First-principles data

## Br2 Cl4 Mo1 Rb2 (I4/mmm)
r2SCAN+rVV10 results
cell volume: 516.7 Å³
number of formula units Z: 2